Computed values

| Formula | Space group | Theory | Result |
|---|---|---|---|
| Mn2B | I4/mcm, no. 140 | DFT-PBEsol | density of states within about 0.4 eV of the Fermi energy 0.957 states/eV per atom |
| LiAgPuO4 | Imma, no. 74 | r²SCAN+U | magnetization M 0.29 μ_B/atom |